First-principles data

formula	space group	functional	remark	result
TlAgS (thallium silver sulfide)	Pnma	r2SCAN	-	C11 29.8 GPa; C12 26.0 GPa; C13 27.6 GPa; C22 79.0 GPa; C23 39.7 GPa; C33 46.1 GPa
Fe-Co-Ir compound Fe₄Co₃Ir	P4/mmm	r2SCAN	-	C11 372 GPa; C12 82.9 GPa; C13 164 GPa; C33 301 GPa; C44 144 GPa; C66 65.8 GPa
pentabismuth heptaoxide nitrate	P2₁/c	r2SCAN	-	C44 23.4 GPa; C55 20.0 GPa; C66 18.6 GPa; C15 9.6 GPa; C25 1.4 GPa; C35 -2.1 GPa
Ca-Ir-In compound CaIr₂In₇	I4/mmm	r2SCAN	-	C11 132 GPa; C12 43.2 GPa; C13 60.5 GPa; C33 103 GPa; C44 31.3 GPa; C66 29.7 GPa
wurtz-kesterite Ag₂ZnSiS₄	-	r2SCAN	-	C46 -0.7 GPa
Ag₄HgSi₂S₇	Cc	r2SCAN	-	C46 0.3 GPa
Zr-Cu compound Zr₂Cu₇	C2/m	r2SCAN	-	C46 9.0 GPa
V-Mn-Co compound V₄Mn₃Co	Pmmm	r2SCAN	-	C11 178 GPa; C12 42.0 GPa; C13 27.6 GPa; C22 242 GPa; C23 39.3 GPa; C33 227 GPa
Ta5Ni	C2/m	r2SCAN	-	C11 282 GPa; C12 190 GPa; C13 146 GPa; C22 276 GPa; C23 160 GPa; C33 313 GPa
Fe₇Sb₁₀O₁₈Cl₈	P1̄	r²SCAN+U+rVV10	-	C24 8.6 GPa; C25 5.5 GPa; C26 -13.9 GPa; C34 2.7 GPa; C35 16.4 GPa; C36 -5.3 GPa
vanadyl trifluoride	Pc	r²SCAN+rVV10	-	C46 -3.7 GPa
La-Rh-In compound LaRh₂In₅	Immm	r2SCAN	-	C11 106 GPa; C12 78.8 GPa; C13 52.1 GPa; C22 130 GPa; C23 88.7 GPa; C33 101 GPa
BaTh(PO₄)₂	C2/c	r2SCAN	-	C46 -11.2 GPa
WFe2	P63/mmc	r2SCAN	-	C11 400 GPa; C12 150 GPa; C13 137 GPa; C33 408 GPa; C44 108 GPa
V-Mn-Al compound VMn₂Al₃	P4mm	r2SCAN	-	C11 135 GPa; C12 77.3 GPa; C13 65.6 GPa; C33 182 GPa; C44 112 GPa; C66 95.9 GPa
MgZnSe2	I-42d	r²SCAN+rVV10 and r²SCAN	-	C11 76.8 GPa; C12 49.6 GPa; C13 50.4 GPa; C33 74.2 GPa; C44 32.0 GPa; C66 29.9 GPa
C₁₃H₁₂Br₂N₄OPb	P1̄	r²SCAN+rVV10	-	C44 22.8 GPa; C55 9.6 GPa; C66 7.6 GPa; C14 -5.2 GPa; C15 4.4 GPa; C16 -5.4 GPa
C₁₆H₁₅N₃	P1̄	r²SCAN+rVV10	-	C44 3.6 GPa; C55 8.7 GPa; C66 4.1 GPa; C14 -1.0 GPa; C15 6.1 GPa; C16 1.5 GPa
BaTe2	C2/m	r²SCAN+rVV10	elastically unstable	C46 -18.0 GPa
wurtzite-stannite CZGS	Pmn2₁	r2SCAN	-	C11 133 GPa; C12 61.5 GPa; C13 46.3 GPa; C22 132 GPa; C23 47.3 GPa; C33 168 GPa
La-Ni-Pt-Zn compound La₂NiPtZn₄	Amm2	r2SCAN	-	C44 23.3 GPa; C55 33.3 GPa; C66 60.7 GPa
Ga₂SbSe₄	P4/nnc	r²SCAN+rVV10	-	C11 54.5 GPa; C12 3.5 GPa; C13 11.2 GPa; C33 90.9 GPa; C44 19.6 GPa; C66 16.3 GPa
AuSn4As2	P-1	r²SCAN+rVV10	-	C45 0.4 GPa; C46 -4.1 GPa; C56 -1.2 GPa
La₆UO₁₂ (lanthanum uranium oxide)	R3̄	r2SCAN	-	C11 203 GPa; C12 105 GPa; C13 81.0 GPa; C33 206 GPa; C44 51.9 GPa; C14 -3.6 GPa